{"compound": "RbSSeU", "space_group": "R3m, rhombohedral", "method": "r2SCAN+rVV10", "field gradient Vzz (S) [×10²¹ V/m²]": -0.20, "field gradient's asymmetry (S)": 0.00, "quadrupole coupling size (S) [MHz]": 0.329, "highest NQR line (S) [MHz]": 0.165}
{"compound": "C22H12N2", "space_group": "P21/c", "method": "r2SCAN+rVV10", "field gradient Vzz (N) [×10²¹ V/m²]": -9.75, "field gradient's asymmetry (N)": 0.29, "quadrupole coupling size (N) [MHz]": 4.82, "highest NQR line (N) [MHz]": 3.97}